Within r2SCAN+U, CaAgCu2Cl6 [P-1] is found to have a convex hull distance ΔE_hull of 29 meV atom⁻¹ and a density of 3.39 g/cm^3. Ba2ClF7Ni2 [No. 11] was studied in r2SCAN+U, where its stiffness coefficient c44 equals 40.4 GPa, its stiffness coefficient c55 equals 27.1 GPa, its stiffness coefficient c66 equals 29.0 GPa, its stiffness coefficient c15 equals 7.0 GPa, its stiffness coefficient c25 equals 0.0 GPa and its stiffness coefficient c35 equals -11.6 GPa. chalcopyrite CuGaS2 [I-42d] was studied in DFT (r2SCAN), where its net spin moment equals 0.00 μ_B/atom. LaPdTl [No. 189] was studied in DFT (r2SCAN), where its mean force-constant self-term for La equals 74 N/m, its mean force-constant self-term for Pd equals 53 N/m and its mean force-constant self-term for Tl equals 76 N/m. BiCaIMg [No. 166] was studied in r2SCAN+rVV10, where its Ca-site V_zz equals 0.28 ×10²¹ V/m², its EFG asymmetry parameter η at the Ca site equals 0.00, its absolute value of eQV_zz/h at the calcium nucleus equals 0.277 MHz, its frequency of the uppermost Ca NQR line equals 0.059 MHz, its Mg-site V_zz equals 0.051 ×10²¹ V/m² and its EFG asymmetry parameter η at the Mg site equals 0.00. Within DFT (r2SCAN), CrCuS3Sr [No. 63] (at 300 K) is found to have a lattice thermal conductivity κ_L of 3.8 W m-1 K-1, an isotopically pure lattice thermal conductivity of 3.8 W m-1 K-1, a lattice thermal conductivity of a polycrystal with 100 nm grains of 2.8 W m-1 K-1, a lattice thermal diffusivity of 1.9 mm²/s, an isochoric heat capacity Cv of 2.04 MJ/(m³ K) and a heat-capacity-weighted relative anharmonic linewidth (% of phonon frequency) of 2.1. Within DFT (r2SCAN), ScCuSi [P63/mmc] (+1.6% biaxial strain in the (0001) plane, other dimensions held) is found to have a wavenumber of the lowest-lying optical phonon at the Brillouin zone centre (negative if imaginary) of -151.3 cm-1. SbSn4Te7 [No. 164] was studied in r2SCAN+rVV10, where its unscreened Drude plasma frequency ħω_p equals 2.57 eV, its minimum principal-axis bare plasma energy ħω_p,min equals 2.13 eV, its ħω of the lowest plasmon equals 15.59 eV, its solar absorptance at zero transmittance equals 45 %, its visible transmittance T_vis at a film thickness of 10 nm equals 15 % and its hyperbolic window width equals 0.00 eV. Within r2SCAN+rVV10, BrCs2H [No. 160] is found to have a density of states effective mass for electrons of 0.49 m₀, an effective conduction band density of states (300 K) of 8.7e+18 per cm³, an energy separation between the two lowest conduction bands of 1.58 eV, a hole effective mass of 17 m₀, a m*_DOS,h of 26 m₀ and an effective density of states for holes at T = 300 K of 3.3e+21 per cm³. RbSmTe2 [R-3m] (at 300 K) was studied in r2SCAN+rVV10, where its κ_L along a in a single 100 nm grain equals 2.4 W m-1 K-1, its single-grain lattice thermal conductivity κ_l (b axis, 100 nm grain) equals 2.4 W m-1 K-1 and its lattice thermal conductivity along the c axis within a single 100 nm grain equals 1.5 W m-1 K-1. Free carriers (electrons) in HgMg2Se5Zn2 [No. 119] was studied in r2SCAN+SOC, where its 300 K Seebeck coefficient when doped to 1e+18 carriers per cubic centimeter equals -259 uV/K, its 300 K Seebeck coefficient when doped to 1e+19 carriers per cubic centimeter equals -98 uV/K and its 300 K Seebeck coefficient when doped to 1e+20 carriers per cubic centimeter equals -25 uV/K. Within hybrid DFT (HSE06), a Sr–Y defect pair (Sr_Hf–Y_Hf) in polar orthorhombic hafnia [No. 29] (remark: the host may rearrange around Sr_Hf–Y_Hf(+1); the host may rearrange around Sr_Hf(+1)) is found to have a pairing energy ((Sr_Hf-Y_Hf)^{•} from Sr_Hf^{•} + Y_Hf^{×}, isolated defects minus complex) of 0.43 eV.